First-principles data

When V(SO4)2 (P1) is calculated with r²SCAN+U, the energy above hull (E_hull) is 27 meV atom⁻¹ and the mass density is 2.87 g/cm^3.

Measurements on BaAl2(CO3)2(OH)4·3H2O (P-1) find a density of 2.817 g/cm³ (hydrodresserite, calculated from X-ray cell). When BaAl2(CO3)2(OH)4·3H2O (P-1) is calculated with r²SCAN+rVV10, the energy above hull (E_hull) is 0.0 meV atom⁻¹, the atomization energy per atom is 4.85 eV per atom and the mass density is 2.93 g/cm^3.

We ran r²SCAN+U on Ca2MnAl2Si3O13 (P21/m) and found that its energy above hull (E_hull) is 67 meV atom⁻¹ and its mass density is 3.35 g/cm^3.

When CaSe (Fm-3m) is measured, the cohesive energy is 776 kJ/mol (heats of formation) and the density is 3.77 g/cm³ (B1). We ran r²SCAN+rVV10 on rock-salt calcium monoselenide and found that its energy above hull (E_hull) is 0.0 meV atom⁻¹, its atomization energy per atom is 4.79 eV per atom and its mass density is 3.83 g/cm^3.

We ran r²SCAN+rVV10 on C24H16Au2N8Pt (P-1) and found that its energy above hull (E_hull) is 256 meV atom⁻¹, its atomization energy per atom is 5.29 eV per atom, its mass density is 3.06 g/cm^3 and its formation energy with SOC is 0.097 eV per atom.

We ran r²SCAN+rVV10 on Cs2CeAs2O6 (C2/m) and found that its energy above hull (E_hull) is 55 meV atom⁻¹, its atomization energy per atom is 4.84 eV per atom and its mass density is 4.77 g/cm^3.

We ran r2SCAN on K2Nd(NO3)5·2H2O (Fdd2) (remark: 4f levels left out) and found that its energy above hull (E_hull) is 0.0 meV atom⁻¹ and its mass density is 2.59 g/cm^3.

We ran r²SCAN+rVV10 on SrTeSe3 (Pnma) and found that its energy above hull (E_hull) is 63 meV atom⁻¹, its atomization energy per atom is 3.44 eV per atom, its mass density is 5.09 g/cm^3 and its formation energy with SOC is -0.924 eV per atom.

We ran r2SCAN on double perovskite La2MgPtO6 and found that its energy above hull (E_hull) is 0.0 meV atom⁻¹, its atomization energy per atom is 5.98 eV per atom, its mass density is 7.89 g/cm^3 and its formation energy with SOC is -2.763 eV per atom.

When C10H8CoN2S2 (C2/c) is calculated with r²SCAN+rVV10, the energy above hull (E_hull) is 228 meV atom⁻¹, the atomization energy per atom is 5.07 eV per atom and the mass density is 1.71 g/cm^3.

When RbAgCeBr5 (C2/c) is calculated with r²SCAN+U, the energy above hull (E_hull) is 45 meV atom⁻¹ and the mass density is 3.95 g/cm^3.

When Rb2KNiF6 (I4/mmm) is calculated with r²SCAN+U, the energy above hull (E_hull) is 0.0 meV atom⁻¹ and the mass density is 3.83 g/cm^3.